First-principles data

Calculations on Ca7Cu17O24 (calcium copper oxide) (space group #25) with a search for hops corrected in HSE06 (with a learned potential, which alone relaxed some or all structures) yield an activation energy for oxygen migration by the vacancy mechanism along the most favourable path, calculated with HSE06 of 1.02 eV.